First-principles data

* Sr3ZrTi2O9 [P-3m1]: rigid-ion Morse (force field) conventional cell volume (15 atoms) 191.9 Å³
* MgMoAu2 [P4/mmm]: r²SCAN unit cell volume (4 atoms) 66.44 Å³
* InAlO3 [Imma]: GGA-PBE volume of the conventional unit cell 206.1 Å³, number of atoms in the cell 20
* Fe2Ni3Al5 [C2/m]: PET-OMat-S (machine-learned potential) unit cell volume 237.5 Å³, number of formula units Z 2
* beta1-NiZn: PET-MAD-S 1.6 (machine-learned potential) cell volume (2 atoms) 22.99 Å³
* Ti2ZnGe [P4/mmm]: r²SCAN cell volume (Z = 1) 60.76 Å³
* Zn3In2S6 [P3m1]: PBE+D3(BJ) unit-cell volume (11 atoms) 234.3 Å³
* CsAl2F7 [P2/c]: r2SCAN+rVV10 cell volume (Z = 2) 265.4 Å³